DFT results

DFT (r2SCAN) gives Ga4PBi3 in R3m (in the Ga4AsBi3 lattice) a calculated band gap of 0.00 eV.
rVV10 gives a sheet of TlOCl in Pmmn (2 layers) a calculated band gap of 0.65 eV.
r²SCAN+rVV10 predicts that Mg2GeI6 in P-31m has a calculated band gap of 2.97 eV.
hybrid DFT (HSE06) gives Y3AsTe2 in P-3m1 a calculated band gap of 0.00 eV.
hybrid DFT (HSE06) predicts that KIrV2O8 in C2/m has a calculated band gap of 0.00 eV.
HISS gives C18H10O4 in P-1 a calculated band gap of 2.24 eV.
hybrid DFT (HSE06) predicts that ordered cubic perovskite PIN has a calculated band gap of 3.72 eV.
HISS+SOC gives Cd5ZnTe4Se2 in Cm a calculated band gap of 1.49 eV.
hybrid DFT (HSE06) predicts that Sr2Al2TiGeO6(BO3)2 in R-3 has a calculated band gap of 4.34 eV.
hybrid DFT (HSE06) gives Li2MgH4 in Pbam a calculated band gap of 4.57 eV.
hybrid DFT (HSE06) predicts that La2CuSi in Pmmm has a calculated band gap of 0.00 eV.
r²SCAN+rVV10 gives CsPb2HgBr8 in P-1 a calculated band gap of 0.00 eV.
hybrid DFT (HSE06) gives BaGa2As2 in P21/c a calculated band gap of 1.75 eV.
DFT (r2SCAN) gives ZrCo2B2 in I4/mmm a calculated band gap of 0.00 eV.
hybrid DFT (HSE06) gives NaTlMgCl6 in P-31c a calculated band gap of 3.74 eV.
hybrid DFT (HSE06) predicts that KAgBeF5 in C2/c has a calculated band gap of 2.95 eV.
hybrid DFT (HSE06) gives C7H13N3O5 in P21 a calculated band gap of 5.48 eV.
evGW0@r²SCAN predicts that CdSnGeZnS4 in Pm (remark: doubtful: differences from other cells or methods may come from unequal k-meshes, smearings or other settings) has a calculated band gap of 1.60 eV.
hybrid DFT (HSE06) predicts that CuGa3Sb2Se2 in P-4m2 (in the CuGa3As2Se2 lattice) has a calculated band gap of 0.70 eV.
HSEsol gives ScPbIO6 in P312 a calculated band gap of 3.24 eV.
hybrid DFT (HSE06) gives Li2Cu2F5 in P21/m a calculated band gap of 0.00 eV.
r²SCAN+U+rVV10 gives cobalt fluoride hydroxide in R3m a calculated band gap of 3.40 eV.
HSEsol gives zinc tin nitride in R3m (initial symmetry: Cm (No. 8)) a calculated band gap of 0.00 eV.
hybrid DFT (HSE06) predicts that Ba2InBi2 in Cmc21 has a calculated band gap of 0.00 eV.
r²SCAN+U+rVV10 predicts that CsSn2VBr8 in P-1 has a calculated band gap of 0.95 eV.
hybrid DFT (HSE06) gives InBi2Se4 in Pbam a calculated band gap of 0.00 eV.
hybrid DFT (HSE06) predicts that Ac2ZrN2S2 in I4/mmm has a calculated band gap of 1.90 eV.
DFT-PBEsol gives FeIn in P6/mmm (moments aligned in the same direction) a calculated band gap of 0.00 eV.
DFT (LDA) predicts that GaAl4As4Sb in Imm2 (in the InAl4As4Sb lattice) has a calculated band gap of 0.87 eV.
hybrid DFT (HSE06) gives Pt3SSe3Te2 in Cm (+2% biaxial (001) strain at constant perpendicular cell length) a calculated band gap of 0.00 eV.
hybrid DFT (HSE06) gives HfZr2Co3Zn3In3 in Imm2 a calculated band gap of 0.16 eV.
B1WC predicts that hexagonal cadmium(II) selenide (+2% biaxial (10-10) strain at constant perpendicular cell length) has a calculated band gap of 1.31 eV. Experiment gives unstrained CdSe (wurtzite, P63mc) a band gap of 1.73 eV (at Γ).